## BaGeSi (space group P213)
r2SCAN results
calculated band gap Eg: 0.3 eV

## ordered Mg0.5Cd0.5Se (space group P4/mmm)
r2SCAN results
average volume per atom: 22 Å³ per atom

## CoAu3Ta4 (space group P-3m1)
PET-OMat-S (machine-learned potential) results
average volume per atom: 19 Å³ per atom

## YPO4 (space group Cmcm)
r2SCAN results
energy above the convex hull: 25 meV/atom
cohesive energy: 6.42 eV atom⁻¹
density: 4.21 g/cm^3
measured: YPO4 (xenotime, I41/amd): density = 4.307 g/cm³ (298 K)

## Ca4Ti3SnSi4O20 (space group P-1)
r2SCAN results
shear modulus G: 69.7 GPa
tensile modulus: 178 GPa
Poisson ratio (ν): 0.28
density: 3.79 g/cm^3
B: 126 GPa
universal elastic anisotropy index: 1.5

## Y6P5Se (10-1) (space group C2/m), top layer Y6P5Se, then Y6P5Se
r2SCAN results
vertical relaxation of surface yttrium (negative towards the centre of the slab): -0.12 angstrom
vertical relaxation of surface phosphorus (negative towards the centre of the slab): 0.05 angstrom
vertical relaxation of surface selenium (negative towards the centre of the slab): 0.15 angstrom

## Sr3FeMoO7 (space group I4mm)
r²SCAN+U results
energy above the convex hull: 6 meV/atom
density: 5.40 g/cm^3

## Zr5NbRu6 (space group Immm)
r2SCAN results
bulk modulus K: 201 GPa

## AlInAs2(100) (P-4m2) [zincblende (110)] covered by AlAs(110) (F-43m), coincidence cell 3
r²SCAN+rVV10 results
interfacial work of separation: 1.06 J/m2
d_min across the interface: 2.45 angstrom
interface dipole Δ: -0.01 eV

## Rb3Nd2HoTe6 (space group C2/m)
r²SCAN+rVV10 shifted to the HSE06 gap results
remark: 4f levels left out
calculated onset–gap separation (E_onset − E_gap): 0.80 eV
absorption threshold for vertical transitions at α = 10 μm⁻¹: 2.83 eV
direct-transition absorption coefficient α(589 nm): 0.00 per μm
ideal PCE at 0.5 μm absorber thickness (direct transitions only): 5.7 %

## Nb5In (space group P4/mmm), +1.2% biaxial strain in the (001) plane
r2SCAN results
remark: without LO-TO splitting
highest optical phonon frequency at Γ: 222 cm⁻¹

## Rb2MgPo2 (space group Ibam)
r²SCAN+rVV10 results
calculated band gap Eg: 1.9 eV

## RbBaUI6 (space group P-31c)
r²SCAN+U results
magnetization: 0.072 T

## amorphous 33ZrO2·31SiO2·19TiO2·17HfO2
r²SCAN+rVV10 results
remark: a learned potential made the glass
high-frequency dielectric constant: 3.86
static dielectric constant: 14.8

## Tl16Hg7WTe16 (space group Cm)
HSE06 results
calculated Eg^dir: 0.87 eV

## Ag23Cd15Zn6S9 (space group P-4m2)
r²SCAN+rVV10 results
shear modulus G: 28 GPa
tensile modulus: 75 GPa

## Sr2TaRuO6 (space group Fm-3m), bismuth substituting for tantalum, substituted fraction x = 1/4
r2SCAN results
ΔE_sub: 9.0 eV

## LiSrTeI (space group R-3m)
r²SCAN+rVV10 results
minimum lithium–tellurium bond distance d_min: 2.80 angstrom
minimum strontium–iodine bond distance d_min: 3.26 angstrom

## PdTiO4 (space group Cmmm)
r²SCANh results
ΔEf: -1.9 eV atom⁻¹

## La5Ru2Pt (space group I4/mcm)
r2SCAN results
real part of the dielectric constant at a wavelength of 633 nm: -4.8
imaginary relative permittivity (2nk) at 633 nm: 24

## Si12O23 (space group P2)
r2SCAN results
ΔEf: -2.9 eV atom⁻¹

## Sr4As2O (space group I4/mmm), As vacancy, in the growth that favours it most
r²SCAN+rVV10 with HSE06 band edges results
remark: further charges may be stable
formation energy ΔEf with the Fermi level at the center of the bandgap: 0.05 eV

## Nd2Ta2O7Cl2 (010) (space group C2/m), top layer Nd2Ta2O7Cl2, then Nd2Ta2O7Cl2
r2SCAN results
surface energy: 1.1 J/m2

## BaAs2O6 (space group P-31m)
a fit to the RPA's screening (on r²SCAN's bands) results
screening wave vector: 1.42 Å⁻¹